Calculated properties

Crystal; Space group; Functional; Result
Ba8RhAu2Sb (barium rhodium gold antimonide); P2/m, monoclinic; r2SCAN meta-GGA; "5s orbital population per Sb atom (occupied states) 1.9; occupied Sb 5s band center relative to the Fermi level -8.65 eV; 5p orbital population per Sb atom (occupied states) 5.0; occupied Sb 5p band center relative to the Fermi level -1.89 eV"
Co(C2H8N2)(C2O4); P-1; r2SCAN+rVV10; "2p orbital population per N atom (occupied states) 4.1; N 2p-band center vs. VBM (occupied states) -6.11 eV; 1s orbital population per H atom (occupied states) 0.6; H 1s-band center vs. VBM (occupied states) -6.57 eV; 3d orbital population per Co atom (occupied states) 7.2; Co 3d-band center vs. VBM (occupied states) -1.76 eV"
Ba5P3 (barium phosphide); C2/m, monoclinic; r2SCAN+rVV10; "5p orbital population per Ba atom (occupied states) 6.0; occupied Ba 5p band center relative to the Fermi level -14.56 eV; 3p orbital population per P atom (occupied states) 4.9; occupied P 3p band center relative to the Fermi level -2.37 eV"
Ca2Pd5InAl2; P4/mbm; r2SCAN meta-GGA; "4d orbital population per Pd atom (occupied states) 9.5; occupied Pd 4d band center relative to the Fermi level -3.48 eV; 5s orbital population per In atom (occupied states) 1.2; occupied In 5s band center relative to the Fermi level -6.11 eV; 5p orbital population per In atom (occupied states) 2.4; occupied In 5p band center relative to the Fermi level -2.82 eV"
LiY6Al5; Cmmm; r2SCAN meta-GGA; "4d orbital population per Y atom (occupied states) 2.2; occupied Y 4d band center relative to the Fermi level -1.74 eV; 3p orbital population per Al atom (occupied states) 2.3; occupied Al 3p band center relative to the Fermi level -1.88 eV"
CsAsOF4; P2_1/c, monoclinic; r2SCAN meta-GGA; "5p orbital population per Cs atom (occupied states) 6.0; Cs 5p-band center vs. VBM (occupied states) -4.92 eV; 4s orbital population per As atom (occupied states) 0.6; As 4s-band center vs. VBM (occupied states) -9.45 eV; 4p orbital population per As atom (occupied states) 1.0; As 4p-band center vs. VBM (occupied states) -5.43 eV"
LaMoN3 (lanthanum molybdenum nitride); Ama2, orthorhombic; r2SCAN meta-GGA; "2p orbital population per N atom (occupied states) 3.9; N 2p-band center vs. VBM (occupied states) -2.30 eV"
Ti12In3Sn; Pmmm; r2SCAN meta-GGA; "3d orbital population per Ti atom (occupied states) 2.9; occupied Ti 3d band center relative to the Fermi level -1.22 eV; 5s orbital population per In atom (occupied states) 1.2; occupied In 5s band center relative to the Fermi level -6.28 eV; 5p orbital population per In atom (occupied states) 2.9; occupied In 5p band center relative to the Fermi level -2.26 eV"
ThAg5; F-43m; r2SCAN meta-GGA; "6d orbital population per Th atom (occupied states) 3.1; occupied Th 6d band center relative to the Fermi level -2.56 eV; 5f orbital population per Th atom (occupied states) 0.5; occupied Th 5f band center relative to the Fermi level -2.09 eV; 4d orbital population per Ag atom (occupied states) 9.8; occupied Ag 4d band center relative to the Fermi level -5.08 eV"
Zn4AsNBr2; I-4; r2SCAN meta-GGA; "2p orbital population per N atom (occupied states) 4.9; N 2p-band center vs. VBM (occupied states) -2.74 eV; 4p orbital population per Br atom (occupied states) 5.7; Br 4p-band center vs. VBM (occupied states) -3.03 eV"
intermetallic Mg3In2Ga4; C2/c, monoclinic; r2SCAN meta-GGA; "4p orbital population per Ga atom (occupied states) 2.4; occupied Ga 4p band center relative to the Fermi level -3.41 eV"
TmFe4Ge2 (thulium iron germanide); P4_2/mnm, tetragonal; r2SCAN meta-GGA; "5d orbital population per Tm atom (occupied states) 2.3; occupied Tm 5d band center relative to the Fermi level -2.56 eV; 3d orbital population per Fe atom (occupied states) 6.7; occupied Fe 3d band center relative to the Fermi level -2.71 eV; 4s orbital population per Ge atom (occupied states) 1.4; occupied Ge 4s band center relative to the Fermi level -9.52 eV"
AuGaTe2 (gold gallium telluride); Ibam, orthorhombic; r2SCAN+rVV10; "5d orbital population per Au atom (occupied states) 9.8; occupied Au 5d band center relative to the Fermi level -3.30 eV; 4s orbital population per Ga atom (occupied states) 1.2; occupied Ga 4s band center relative to the Fermi level -6.84 eV; 4p orbital population per Ga atom (occupied states) 1.9; 5s orbital population per Te atom (occupied states) 1.7"
CaSc3Ni8; R3m; r2SCAN meta-GGA; "3d orbital population per Sc atom (occupied states) 2.0; occupied Sc 3d band center relative to the Fermi level -2.26 eV; 3d orbital population per Ni atom (occupied states) 8.9; occupied Ni 3d band center relative to the Fermi level -1.96 eV"
Cs2K3CuSb2 (cesium potassium copper antimonide); R-3m, rhombohedral; r2SCAN+rVV10; "5s orbital population per Sb atom (occupied states) 1.7; Sb 5s-band center vs. VBM (occupied states) -7.75 eV; 5p orbital population per Sb atom (occupied states) 4.7; Sb 5p-band center vs. VBM (occupied states) -0.77 eV"
intermetallic GaAlSn; P2_1/m, monoclinic; r2SCAN meta-GGA; "4s orbital population per Ga atom (occupied states) 1.2; occupied Ga 4s band center relative to the Fermi level -5.65 eV; 4p orbital population per Ga atom (occupied states) 2.0; occupied Ga 4p band center relative to the Fermi level -4.37 eV; 3p orbital population per Al atom (occupied states) 1.9; occupied Al 3p band center relative to the Fermi level -4.20 eV"